Calculated properties

Calculations on VNiGa [I4mm] with r2SCAN+rVV10 yield a cell volume V (6 atoms) of 73.69 Å³ and a volume per atom of 12.28 Å³.